Computed values

HSE06+SOC gives the junction between In₀.₆₈₇₅Ga₀.₃₁₂₅P and In₀.₀₆₂₅Al₀.₃₇₅Ga₀.₅₆₂₅P on GaAs(001) a conduction band discontinuity ΔE_c (positive if higher in In₀.₀₆₂₅Al₀.₃₇₅Ga₀.₅₆₂₅P) of 0.044 eV, a valence band discontinuity ΔE_v (positive if higher in In₀.₆₈₇₅Ga₀.₃₁₂₅P) of 0.114 eV, a calculated E_g(In₀.₆₈₇₅Ga₀.₃₁₂₅P) of 1.670 eV and a calculated E_g(In₀.₀₆₂₅Al₀.₃₇₅Ga₀.₅₆₂₅P) of 1.829 eV.
HSE06+SOC predicts that the junction between MgS₀.₈₇₅Se₀.₁₂₅ and MgS on ZnSe(001) has a conduction band discontinuity ΔE_c (positive if higher in MgS) of 0.047 eV, a valence band discontinuity ΔE_v (positive if higher in MgS₀.₈₇₅Se₀.₁₂₅) of 0.257 eV, a calculated E_g(MgS₀.₈₇₅Se₀.₁₂₅) of 4.234 eV and a calculated E_g(MgS) of 4.539 eV.
HSE06+SOC gives the junction between In₀.₅Al₀.₅As₀.₅₆₂₅Sb₀.₄₃₇₅ and In₀.₀₆₂₅Al₀.₉₃₇₅P₀.₀₆₂₅Sb₀.₉₃₇₅ on InAs(001) a conduction band discontinuity ΔE_c (positive if higher in In₀.₀₆₂₅Al₀.₉₃₇₅P₀.₀₆₂₅Sb₀.₉₃₇₅) of 0.520 eV, a valence band discontinuity ΔE_v (positive if higher in In₀.₅Al₀.₅As₀.₅₆₂₅Sb₀.₄₃₇₅) of -0.148 eV, a calculated E_g(In₀.₅Al₀.₅As₀.₅₆₂₅Sb₀.₄₃₇₅) of 1.024 eV and a calculated E_g(In₀.₀₆₂₅Al₀.₉₃₇₅P₀.₀₆₂₅Sb₀.₉₃₇₅) of 1.397 eV.
HSE06+SOC gives the junction between Hg₀.₃₁₂₅Mg₀.₆₈₇₅S and Ge on GaAs(110) (remark: this method failed a lab check: barrier for electrons) a conduction band discontinuity ΔE_c (positive if higher in Ge) of 0.227 eV.
HSE06+SOC gives GaAs0.3125Sb0.6875/In0.125Al0.875As on In0.25Ga0.75As(001) a conduction band discontinuity ΔE_c (positive if higher in In₀.₁₂₅Al₀.₈₇₅As) of -0.0380 eV, a valence band discontinuity ΔE_v (positive if higher in GaAs₀.₃₁₂₅Sb₀.₆₈₇₅) of 1.20 eV, a calculated E_g(GaAs₀.₃₁₂₅Sb₀.₆₈₇₅) of 0.727 eV and a calculated E_g(In₀.₁₂₅Al₀.₈₇₅As) of 1.88 eV.
a dielectric-dependent hybrid+SOC predicts that the junction between KTa₀.₇₅Nb₀.₂₅O₃ and Ba₀.₅Sr₀.₅GeO₃ on SrTiO₃(001) (remark: this method failed a lab check: barrier for electrons) has a conduction band discontinuity ΔE_c (positive if higher in Ba₀.₅Sr₀.₅GeO₃) of -1.585 eV.
HSE06+SOC gives In0.375Ga0.625As0.375P0.625/GaAs0.8125P0.0625Sb0.125 on GaAs(110) a conduction band discontinuity ΔE_c (positive if higher in GaAs₀.₈₁₂₅P₀.₀₆₂₅Sb₀.₁₂₅) of -0.034 eV, a valence band discontinuity ΔE_v (positive if higher in In₀.₃₇₅Ga₀.₆₂₅As₀.₃₇₅P₀.₆₂₅) of -0.417 eV, a calculated E_g(In₀.₃₇₅Ga₀.₆₂₅As₀.₃₇₅P₀.₆₂₅) of 1.579 eV and a calculated E_g(GaAs₀.₈₁₂₅P₀.₀₆₂₅Sb₀.₁₂₅) of 1.129 eV.
HSE06+SOC predicts that the junction between InSb and Hg₀.₃₇₅Mg₀.₆₂₅S₀.₀₆₂₅Te₀.₉₃₇₅ on InSb(110) (remark: this method failed a lab check: barrier for electrons) has a conduction band discontinuity ΔE_c (positive if higher in Hg₀.₃₇₅Mg₀.₆₂₅S₀.₀₆₂₅Te₀.₉₃₇₅) of 0.347 eV.
HSE06+SOC gives the junction between Al₀.₅₆₂₅Ga₀.₄₃₇₅As₀.₁₈₇₅P₀.₈₁₂₅ and In₀.₁₈₇₅Al₀.₃₇₅Ga₀.₄₃₇₅P on GaAs(001) a conduction band discontinuity ΔE_c (positive if higher in In₀.₁₈₇₅Al₀.₃₇₅Ga₀.₄₃₇₅P) of 0.109 eV, a valence band discontinuity ΔE_v (positive if higher in Al₀.₅₆₂₅Ga₀.₄₃₇₅As₀.₁₈₇₅P₀.₈₁₂₅) of 0.037 eV, a calculated E_g(Al₀.₅₆₂₅Ga₀.₄₃₇₅As₀.₁₈₇₅P₀.₈₁₂₅) of 1.825 eV and a calculated E_g(In₀.₁₈₇₅Al₀.₃₇₅Ga₀.₄₃₇₅P) of 1.971 eV.
HSE06+SOC gives the junction between InAs₀.₇₅P₀.₂₅ and InAs on InAs₀.₅₆₂₅P₀.₄₃₇₅(110) a conduction band discontinuity ΔE_c (positive if higher in InAs) of -0.090 eV, a valence band discontinuity ΔE_v (positive if higher in InAs₀.₇₅P₀.₂₅) of -0.123 eV, a calculated E_g(InAs₀.₇₅P₀.₂₅) of 0.567 eV and a calculated E_g(InAs) of 0.354 eV.
HSE06+SOC predicts that the junction between AlAs₀.₈₁₂₅P₀.₁₈₇₅ and In₀.₄₃₇₅Al₀.₅₆₂₅As₀.₁₂₅P₀.₈₇₅ on GaAs(001) has a conduction band discontinuity ΔE_c (positive if higher in In₀.₄₃₇₅Al₀.₅₆₂₅As₀.₁₂₅P₀.₈₇₅) of 0.084 eV, a valence band discontinuity ΔE_v (positive if higher in AlAs₀.₈₁₂₅P₀.₁₈₇₅) of 0.067 eV, a calculated E_g(AlAs₀.₈₁₂₅P₀.₁₈₇₅) of 1.959 eV and a calculated E_g(In₀.₄₃₇₅Al₀.₅₆₂₅As₀.₁₂₅P₀.₈₇₅) of 2.110 eV.
HSE06+SOC predicts that AlAs0.75P0.25/MgS on Ge(110) (remark: this method failed a lab check: barrier for electrons) has a conduction band discontinuity ΔE_c (positive if higher in MgS) of 0.296 eV.
HSE06+SOC predicts that the junction between InP and ZnSe on In₀.₇₅Ga₀.₂₅P(110) (remark: this method failed a lab check: barrier for electrons) has a conduction band discontinuity ΔE_c (positive if higher in ZnSe) of 0.128 eV.
HSE06+SOC predicts that the junction between In₀.₁₂₅Al₀.₈₇₅N and Al₀.₃₁₂₅Ga₀.₆₈₇₅N on GaN(0001) has a conduction band discontinuity ΔE_c (positive if higher in Al₀.₃₁₂₅Ga₀.₆₈₇₅N) of -0.314 eV, a calculated E_g(In₀.₁₂₅Al₀.₈₇₅N) of 4.338 eV and a calculated E_g(Al₀.₃₁₂₅Ga₀.₆₈₇₅N) of 3.795 eV.
HSE06+SOC predicts that In0.9375Ga0.0625As/AlAs0.625Sb0.375 on InP(001) has a conduction band discontinuity ΔE_c (positive if higher in AlAs₀.₆₂₅Sb₀.₃₇₅) of 0.988 eV, a valence band discontinuity ΔE_v (positive if higher in In₀.₉₃₇₅Ga₀.₀₆₂₅As) of 0.188 eV, a calculated E_g(In₀.₉₃₇₅Ga₀.₀₆₂₅As) of 0.346 eV and a calculated E_g(AlAs₀.₆₂₅Sb₀.₃₇₅) of 1.523 eV.
HSE06+SOC predicts that the junction between MgS and Zn₀.₂₅Mg₀.₇₅S₀.₆₈₇₅Te₀.₃₁₂₅ on GaAs(001) has a conduction band discontinuity ΔE_c (positive if higher in Zn₀.₂₅Mg₀.₇₅S₀.₆₈₇₅Te₀.₃₁₂₅) of -0.201 eV, a calculated E_g(MgS) of 4.53 eV and a calculated E_g(Zn₀.₂₅Mg₀.₇₅S₀.₆₈₇₅Te₀.₃₁₂₅) of 2.47 eV.